Simulation summary

compound, symmetry, system, theory, remark, result
In2Se3, "Cc, #9", valence-band holes, HSE06+SOC, -, (S²σ/τ)_max at T = 300 K subject to abs(S) ≥ 100 μV/K 6.1 ×10¹⁰ W/(m K² s)
AgBiP2S6, P-1, Bi vacancy, r²SCAN+rVV10 with HSE06 band edges, further charges may be stable, unpaired electron number in the q = +1 state 0.00; unpaired electron number in the q = -1 state 0.00; unpaired electron number in the q = -2 state 1; unpaired electron number in the q = -3 state 0.00
Zr2Co2Zn3, "C2/m, #12", -, DFT-r2SCAN, -, EFG tensor eigenvalue Vzz for Zr 5.42 ×10²¹ V/m²; EFG asymmetry parameter η at the Zr site 0.16; magnitude of CQ(Zr) 23.1 MHz; max. NQR freq. (Zr) 6.88 MHz; EFG tensor eigenvalue Vzz for Co 2.82 ×10²¹ V/m²; EFG asymmetry parameter η at the Co site 0.10
SmZrF7, "P2_1, #4", -, DFT-r2SCAN, signs depend on the cell's orientation, electrooptic constant r22 0.56 pm/V; electrooptic constant r32 0.21 pm/V; electrooptic constant r43 0.15 pm/V; electrooptic constant r12 -0.14 pm/V; electrooptic constant r52 0.14 pm/V; electrooptic constant r41 0.09 pm/V
NaMnZrS3, "Cmcm, #63", -, DFT-r2SCAN, -, N_3d(EF) of Mn in states/(eV·Mn atom) 0.35; N_4d(EF) of Zr in states/(eV·Zr atom) 0.80; N_3p(EF) of S in states/(eV·S atom) 0.055
Cu2SnPS4F, "P2_12_12_1, #19", -, r²SCAN+rVV10, -, magnetic moment per atom 0.00 μB/atom
Cs2Al2O(AsO4)2, "P-1, #2", -, DFT-HSE06, -, theoretical bandgap 5.93 eV
CsPuTeO6, "Imma, #74", -, DFT-r2SCAN, -, b-axis electron effective mass 1.1 mₑ; me* along c 20 mₑ; electron effective mass along a 43 mₑ
Na2Cu4S3, C2/m, "P on S's site, site 4i at 0.03 0 0.77, in the growth that favours it most", r²SCAN with HSE06 band edges, -, formation energy with the Fermi level at midgap 0.43 eV
CaFeB14, "Imma, #74", -, r²SCAN shifted to the HSE06 gap, -, "long-wavelength refractive index 3.32; electronic dielectric constant 11.0; 589 nm refractive index 4.09; double refraction at long wavelengths 0.161; 589 nm birefringence 0.837; E_onset (direct absorption, α = 1/μm) 1.74 eV"
wurtzite-derived BeSiN2, -, -, DFT-r2SCAN, -, EFG tensor eigenvalue Vzz for Be -0.048 ×10²¹ V/m²; EFG asymmetry parameter η at the Be site 0.49; magnitude of CQ(Be) 0.061 MHz; max. NQR freq. (Be) 0.032 MHz; EFG tensor eigenvalue Vzz for Si -0.63 ×10²¹ V/m²; EFG asymmetry parameter η at the Si site 0.44
Ho2Ge2O7, "P4_12_12, #92", -, DFT-r2SCAN, -, me* (DOS) 0.44 mₑ; conduction band effective density of states Nc at 300 K 7.4e+18 cm^-3; ΔE to next CB 1.10 eV; hole effective mass 15 mₑ; hole DOS effective mass 15 mₑ; effective valence band density of states (300 K) 1.5e+21 cm^-3
Fr2NaGaCl5F, "I4mm, #107", -, r²SCAN+D3(BJ)-ATM, -, "lowest optical phonon frequency at Γ (imaginary shown as negative) 26.08 1/cm; average ε∞ 2.860; n_avg (long-wavelength limit, mean over directions) 1.691; linear birefringence (e-ray index minus o-ray index) -0.021"
Sr3Al3N5, P-1, electrons, r²SCAN+SOC, -, thermoelectric power at 600 K and a carrier density of 1e+18 cm⁻³ -449 uV/K; thermoelectric power at 600 K and a carrier density of 1e+19 cm⁻³ -256 uV/K; thermoelectric power at 600 K and a carrier density of 1e+20 cm⁻³ -99 uV/K; thermoelectric power at 600 K and a carrier density of 1e+21 cm⁻³ -46 uV/K
YNiHf2N4, Cmcm, -, DFT-r2SCAN, -, Y 4d orbital occupancy per atom 1.5; Y 4d-band center vs. EF (occupied states) -3.69 eV; Ni 3d orbital occupancy per atom 8.5; Ni 3d-band center vs. EF (occupied states) -2.42 eV; Hf 5d orbital occupancy per atom 2.1; Hf 5d-band center vs. EF (occupied states) -4.11 eV
CaAlNpO6, "P-31c, #163", -, DFT-r2SCAN, -, theoretical min. direct gap (incl. SOC) 1.01 eV
hexagonal BN, -, "neutral B vacancy, boron chemical potential at its upper limit", r²SCAN+rVV10, -, formation energy before relaxation 10.78 eV; change in net magnetisation 1 μB
V2PdCu, "P4/mmm, #123", -, r²SCAN+SOC, -, formation energy from the elements -0.05 eV per atom
ordered PbSe0.5Te0.5, "P4/nmm, #129", "(001) surface, thickness t = 12.6 Å", DFT-r2SCAN, -, surface formation energy 0.18 J/m^2
Sc11Nb3O24, "P1, #1", "Ti atom occupying a Nb lattice site, at (0.1, 0.58, 0.29), Wyckoff 1a", r²SCAN with HSE06 band edges, further charges may be stable, emission FWHM at 300 K for electron capture in charge state 0 0.66 eV
BiTe2Br4, "P-1, #2", -, r²SCAN+SOC, -, magnitude of the valence-band spin splitting 0.00 meV; spin-splitting coefficient αVB 0.00 eV Å; spin-orbit-induced spin splitting in the conduction band 0.00 meV; coefficient α of the linear-in-k spin splitting in the conduction band 0.00 eV Å
C9H11N3O2, P-1, -, DFT-HSE06, -, theoretical bandgap 4.50 eV
Ag2ZnSnTeS3, "Cm, #8", valence-band holes, HSE06+SOC, -, thermoelectric power at 300 K and a carrier density of 1e+18 cm⁻³ 606 uV/K; thermoelectric power at 300 K and a carrier density of 1e+19 cm⁻³ 408 uV/K; thermoelectric power at 300 K and a carrier density of 1e+20 cm⁻³ 220 uV/K; thermoelectric power at 300 K and a carrier density of 1e+21 cm⁻³ 70 uV/K
MgTi2Ga2, P4/mbm, -, DFT-r2SCAN, -, wavelength of the dip in R(λ) 590 nm; reflectance at the dip minimum 49 %